Computed values

crystal & space group & case & functional & remark & Co–host binding energy for a single guest atom [eV] \\
\hline
delafossite YCuO$_2$ & R$\bar{3}$m, no. 166 & Co interstitial & r²SCAN & with one Cu atom pushed out of its site, with the framework broken & -2.66 \\